Calculated properties

We ran r2SCAN+SOC on ZrTa2Ge2Si4 in C222 and found that its unit-cell volume (Z = 2) is 280.1 Å³. When Hg2EuO2F2 in P4/mbm, No. 127 is calculated with PBE+U, the unit-cell volume is 502.6 Å³ and the number of formula units Z is 4. When KAlO2 in Pna21 is calculated with DFT-PBEsol, the unit-cell volume (Z = 4) is 232.5 Å³ and the volume per atom is 14.53 Å³. We ran r2SCAN+U on Cu3K5O4 in Cmcm, No. 63 and found that its unit-cell volume is 1043 Å³, its number of atoms in the cell is 48 and its volume per atom is 21.72 Å³. We ran DFT-r2SCAN on Sn2AlBa2 in C2/m, No. 12 and found that its unit-cell volume (20 atoms) is 723.4 Å³ and its volume per atom is 36.17 Å³. When vacancy-ordered double perovskite WRb2Cl6 is calculated with DFT-PBE, the unit-cell volume (36 atoms) is 1058 Å³. We ran DFT-HSE06 on Cd7Sn in Fm-3m and found that its unit-cell volume (Z = 4) is 740.1 Å³ and its volume per atom is 23.13 Å³. When In3P2Sb in Cm, No. 8 is calculated with HISS, the unit-cell volume is 672.3 Å³, the number of atoms in the cell is 24 and the volume per atom is 28.01 Å³. We ran DFT-PBE on Al3LuO6 in R-3, No. 148 and found that its unit-cell volume (hexagonal axes) is 588.8 Å³ and its number of atoms in the cell is 60. We ran r2SCAN+rVV10 on Hf6CsTe2 in Cmce, No. 64 and found that its unit-cell volume is 918.0 Å³, its number of atoms in the cell is 36 and its volume per atom is 25.50 Å³. When TiAu3 in Pm-3m is calculated with mBEEF, the unit-cell volume is 68.21 Å³, the number of formula units Z is 1 and the volume per atom is 17.05 Å³. We ran PBE+U on FeBiO3 in Pbam, No. 55 and found that its unit-cell volume (Z = 4) is 271.2 Å³. When SnZrSr2O6 in Amm2, No. 38 is calculated with SevenNet-0+D3(BJ) (machine-learned potential), the unit-cell volume (20 atoms) is 282.9 Å³. We ran DFT-r2SCAN on In8Ga in I4/mmm and found that its unit-cell volume is 458.1 Å³ and its number of atoms in the cell is 18. When Cu5Y in F-43m, No. 216 is calculated with DFT-r2SCAN, the unit-cell volume is 339.8 Å³ and the number of formula units Z is 4. We ran BEEF-vdW on Ga2FeS4 in C2/m, No. 12 and found that its unit-cell volume is 278.2 Å³, its number of atoms in the cell is 14 and its volume per atom is 19.87 Å³. We ran DFT-r2SCAN on antiperovskite AuCa3N and found that its unit-cell volume is 110.8 Å³ and its number of formula units Z is 1. We ran BLYP on LaTe3 in Cmcm, No. 63 (remark: it relaxed far from the starting structure) and found that its unit-cell volume is 819.4 Å³ and its number of formula units Z is 4. When β-MoGe2 is calculated with DFT-r2SCAN, the unit-cell volume (Z = 2) is 90.24 Å³ and the volume per atom is 15.04 Å³. We ran SevenNet-l3i5 (machine-learned potential) on SrGeS3 in Pm-3m, No. 221 and found that its unit-cell volume is 113.7 Å³, its number of atoms in the cell is 5 and its volume per atom is 22.75 Å³. When MoTl4S4 in P-43m, No. 215 is calculated with DFT-PBEsol, the unit-cell volume is 240.7 Å³, the number of atoms in the cell is 9 and the volume per atom is 26.74 Å³. We ran rVV10 on VNIF3 in P-1, No. 2 and found that its unit-cell volume is 223.4 Å³ and its number of formula units Z is 2. When WNb2Mo5 in I4/mmm is calculated with WC, the unit-cell volume is 256.1 Å³, the number of formula units Z is 2 and the volume per atom is 16.01 Å³. When ZrBr2Cl2 in P2/c, No. 13 is calculated with r2SCAN+rVV10, the unit-cell volume (Z = 2) is 301.8 Å³. When tetragonal perovskite TiPbO3 is calculated with WC, the unit-cell volume is 61.54 Å³ and the number of atoms in the cell is 5. We ran r2SCAN+rVV10 on Ta3As2Te2 in R-3m, No. 166 and found that its unit-cell volume (hexagonal axes) is 444.6 Å³, its number of formula units Z is 3 and its volume per atom is 21.17 Å³. When CdKCO3Cl in P-6m2, No. 187 is calculated with DFT-r2SCAN, the unit-cell volume is 114.9 Å³ and the number of formula units Z is 1. We ran CHGNet 0.3.0 (machine-learned potential) on MgGaAlO4 in R3m, No. 160 and found that its unit-cell volume (hexagonal axes, Z = 3) is 222.4 Å³ and its volume per atom is 10.59 Å³. We ran PET-MAD-S 1.6 (machine-learned potential) on In2Te3 in P61 and found that its unit-cell volume is 1098 Å³ and its number of formula units Z is 6. When VMoTaO6 in P42nm is calculated with DFT-r2SCAN (remark: not the ground state; doubtful), the unit-cell volume is 197.1 Å³, the number of atoms in the cell is 18 and the volume per atom is 10.95 Å³. We ran DFT-PBE on Ti3CsS6 in P-31m, No. 162 and found that its unit-cell volume is 267.1 Å³ and its number of atoms in the cell is 10. We ran DFT-HSE06 on RhScGe in P-62m, No. 189 and found that its unit-cell volume (9 atoms) is 146.7 Å³.